Computed values

At the SevenNet-l3i5+D3(BJ) (machine-learned potential) level, BaCaSbF (space group P4/nmm) (remark: doubtful: it relaxed to a cell whose proportions differ from the given one's by over 8%) shows a C44 of 9.15 GPa, a νH of 0.368, a polycrystalline longitudinal elastic wave velocity vl of 3.354 km s⁻¹, a transverse wave speed cT in a polycrystalline solid of 1.530 km s⁻¹ and a Debye characteristic temperature from elastic data of 165.7 K. At the r²SCAN level, ordered PbS0.5Se0.5 (space group I4_1/amd) shows a cell length a of 6.083 angstrom, a unit-cell edge length c of 12.14 angstrom, a density of 7.766 g/cm^3 and an avg. NN distance rNN of 2.983 angstrom. According to r2SCAN shifted to the HSE06 gap, Cs4As2O7 (space group C2) has an optical absorption edge at 1 μm⁻¹ (direct transitions only) of 6.20 eV, a calculated absorption onset energy minus bandgap of 0.70 eV, an optical absorption edge at 10 μm⁻¹ (direct transitions only) of 6.57 eV, an α_direct at λ = 589 nm of 0.00 per μm and a maximum theoretical PV efficiency for a 0.5-micrometer-thick absorber (direct absorption only) of 0.0 %. At the r²SCAN level, CaSe2 (space group I4/mcm) shows a 298 K rms displacement ⟨u_c²⟩^(1/2) of calcium atoms of 0.098 angstrom, a Ca RMS displacement ⊥ c at 298 K of 0.109 angstrom, a 298 K rms displacement ⟨u_c²⟩^(1/2) of selenium atoms of 0.105 angstrom and a Se RMS displacement ⊥ c at 298 K of 0.099 angstrom. According to BLYP, RbLi2VO4 (space group I-42m) (remark: doubtful: it includes the strain energy of another functional's geometry) has a formation energy from the elements of -2.38 eV/atom. According to r²SCAN, ilmenite-type LiNbO3 (+1.5% uniaxial strain along [1-100]) has an E_strain of 1.109 meV atom⁻¹ and a tension-positive uniaxial stress of 2.345 GPa. At the r²SCAN level, AgSiP (space group R3m) shows an electron eff. mass (ab plane) of 0.18 m0 and an electron effective mass along [001] of 0.22 m0. At the r²SCAN level, Sb2O2Se (space group I4/mmm) (remark: has imaginary modes; may be too low, without LO-TO splitting) shows a max. phonon frequency of 520 cm⁻¹.